{"compound": "VSe2H", "system": "2D sheet, double layer, interlayer rotation 180°, Se at the H top site", "method": "HISS", "CBM depth below vacuum [eV]": 4.06}
{"compound": "triclinic CuCo2(AsO4)2", "space_group": "P-1", "method": "r2SCAN+U", "modulus of rigidity [GPa]": 38.0, "E [GPa]": 98.6, "Poisson ratio": 0.30, "ρ [g/cm3]": 4.87, "bulk modulus [GPa]": 70.7, "universal elastic anisotropy (AU)": 1.5}
{"compound": "rhombohedral Na3Li(SO4)2·6H2O", "space_group": "R3c", "method": "PBE0", "formation energy per atom [eV/atom]": -1.43}
{"compound": "Sr2InTaO6", "space_group": "C2/m", "method": "r2SCAN", "dimensionless Fröhlich coupling strength for electrons": 2.38, "electron polaron stabilization energy [meV]": 161, "effective mass of the electron polaron [m_0]": 1.0, "average energy of the polar longitudinal-optic modes [meV]": 66}
{"compound": "monoclinic Fe4Rh2Pd5", "space_group": "C2/m", "method": "r2SCAN", "first-neighbor distance r(Fe–Fe) [Å]": 2.54, "Fe–Rh nearest-neighbor distance [Å]": 2.55, "Fe–Pd nearest-neighbor distance [Å]": 2.60}
{"compound": "orthorhombic La4Rh3Pt", "space_group": "Pmm2", "method": "r2SCAN", "cell volume per atom [Å3/atom]": 24.0}
{"compound": "monoclinic Ba3SrU2O9", "space_group": "C2", "method": "r2SCAN+U", "C46 [GPa]": -3.0}
{"compound": "hexagonal AlCu", "space_group": "P6/mmm", "system": "under uniaxial strain of +1.2% in the [1-100] direction", "method": "SevenNet-0 (machine-learned potential)", "remark": "without LO-TO splitting", "ω_max(Γ) [cm-1]": 352}
{"compound": "orthorhombic LiAgSnCl4", "space_group": "Imma", "method": "r2SCAN+rVV10", "E(VB) − E(VB−1) [eV]": 0.00}
{"compound": "cubic NpNi2", "space_group": "Fd-3m", "method": "r2SCAN", "reflectivity for light of wavelength 450 nm [%]": 57, "reflectivity for light of wavelength 550 nm [%]": 56, "reflectivity for light of wavelength 633 nm [%]": 58, "reflectivity for light of wavelength 650 nm [%]": 59}
{"compound": "monoclinic Ho4Te3S4", "space_group": "C2/m", "method": "r2SCAN+rVV10", "cell volume per atom [Å3/atom]": 26.9}
{"compound": "orthorhombic Mn3Sn2", "space_group": "Pnma", "method": "r2SCAN", "mean Mn on-site force constant [N/m]": 103, "mean Sn on-site force constant [N/m]": 108}
{"compound": "Ba4Ni", "space_group": "Fdd2", "method": "r2SCAN", "ρ [g/cm3]": 3.86}
{"compound": "tetragonal LuPt2Al2", "space_group": "P4/nmm", "method": "r2SCAN", "unit-cell edge length a [Å]": 4.081, "cell length c [Å]": 10.66, "ρ [g/cm3]": 11.58, "average distance from each atom to its closest neighbor [Å]": 2.591, "shortest center-to-vertex distance in the Al coordination polyhedron [Å]": 2.422, "distance from Al to its farthest first-shell neighbor [Å]": 2.529}
{"compound": "monoclinic AgIn(SO4)2", "space_group": "C2/m", "system": "Ag_In", "method": "r2SCAN with HSE06 band edges", "remark": "further charges may be stable", "number of unpaired electrons per defect of charge -1": 1, "number of unpaired electrons per defect of charge -2": 0.00}
{"compound": "orthorhombic Na2PdSe2", "space_group": "Cmc2_1", "method": "r2SCAN", "remark": "signs depend on the cell's orientation", "piezoelectric constant d15 [pC/N]": -13.4, "piezoelectric constant d24 [pC/N]": -3.8, "piezoelectric constant d31 [pC/N]": 0.0, "piezoelectric constant d32 [pC/N]": 2.7, "piezoelectric constant d33 [pC/N]": -2.0}